Computed values

At the r²SCAN level, a (100) slab of Mo2CrB2 (P4/mbm) (B termination above Mo) shows an E_vac − EF of 4.42 eV.
At the r²SCAN+rVV10 level, a (211) slab of La2AlGe2 (Immm) shows an E_vac − EF of 3.43 eV.
According to r²SCAN, a (001) slab of TbIrGe2 (Immm) (2 Tb termination above 2 Ge) has an E_vac − EF of 2.37 eV.
At the r²SCAN level, substitutional As on the S site (site 2 of 3) in a sheet of WMoS3Se (16.7% As) (remark: doubtful) shows an E_vac − EF of 5.65 eV.
According to r²SCAN, the (100) surface of Mn2FeSi (F-43m) (ending in MnFe over MnSi) has an E_vac − EF of 4.16 eV.
According to r²SCAN+D3(BJ), the (10-10) surface of Ti6ZnAs2 (P-62m) (5.9 Å film) has an E_vac − EF of 3.96 eV.
At the GGA-PBEsol level, a (10-12) slab of CrTi2O6 (P-31m) shows an E_vac − EF of 5.82 eV.
At the GGA-PBEsol level, a (110) slab of Mg3ScNi4 (P4/mmm) (4.4 Å film) shows an E_vac − EF of 3.45 eV.
According to r²SCAN, a (011) slab of Ca3SbN (Cmcm) has an E_vac − EF of 2.63 eV.
According to r²SCAN, a (110) slab of Ag3Au2Sn (Fddd) has an E_vac − EF of 4.65 eV.
At the r²SCAN+rVV10 level, the (103) surface of Ta5W3 (P4/mmm) shows an E_vac − EF of 4.63 eV.
According to r²SCAN, the (011) surface of Ba2SrPt (Pnna) (ending in Sr over Ba) has an E_vac − EF of 2.45 eV.
According to r²SCAN+rVV10, a (001) slab of Sr14Ge11N6 (Pmmn) has an E_vac − EF of 2.55 eV.
According to GGA-PBEsol, a (11-20) slab of Hf3ZrN3 (R3m) (6.4 Å film) has an E_vac − EF of 3.50 eV.
According to r²SCAN, a (001) slab of FeZn13 (C2/m) (half a plane of Zn termination above Zn and Zn) has an E_vac − EF of 4.05 eV.
According to rMS-RPBEl, a (110) slab of Li2MgIn (Fm-3m) (9.4 Å film) has an E_vac − EF of 3.51 eV.
At the rVV10 level, a 2D slab of Hf2VS6 (R-3) (1 layer) shows an E_vac − EF of 6.09 eV.
At the r²SCAN level, the (211) surface of GdTaB4 (Pbam) shows an E_vac − EF of 3.84 eV.
At the r²SCAN level, a (311) slab of Fe3Pd (Fm-3m) shows an E_vac − EF of 4.06 eV.
According to r²SCAN, a (101) slab of Nd2Rh2Pd4B (P4/mmm) has an E_vac − EF of 3.70 eV.
According to r²SCAN, a (001) slab of SrRhIrGa2 (I-4m2) (Ga termination above RhIr) has an E_vac − EF of 4.43 eV.
At the r²SCAN level, the (010) surface of Zr4C3O (Cmmm) (ending in Zr2CO over Zr2C2) shows an E_vac − EF of 2.35 eV.
According to r²SCAN+D3(BJ)-ATM, a (010) slab of Zr5CN4 (Immm) (9.1 Å film) has an E_vac − EF of 2.16 eV.
According to r²SCAN+SOC, a (11-20) slab of PdSn (P63/mmc) (8.1 Å film) has an E_vac − EF of 4.44 eV.
According to r²SCAN, the (110) surface of Ba2AlGe2 (Ibam) has an E_vac − EF of 2.22 eV.
According to r²SCAN, the (001) surface of LaNiGe2 (Pnma) (10.5 Å film) has an E_vac − EF of 3.77 eV.
According to r²SCAN, a (110) slab of A-site-ordered perovskite SrCu3Ru4O12 (half a plane of O termination above Cu2Ru2O2) has an E_vac − EF of 4.90 eV.
According to r²SCAN, a (10-10) slab of Hf2Sn (P63/mmc) has an E_vac − EF of 3.76 eV.
At the RPBE level, the (100) surface of Cu5Au6 (Immm) shows an E_vac − EF of 4.68 eV.
At the r²SCAN level, a (111) slab of TaW3 (Fm-3m) (Ta termination above W) shows an E_vac − EF of 3.75 eV.
According to optB88-vdW, the (001) surface of NiHfAs2 (Pnma) (19.4 Å film) has an E_vac − EF of 4.80 eV.
According to r²SCAN, a (100) slab of Hf2Ti3Si4 (P21/c) has an E_vac − EF of 4.96 eV.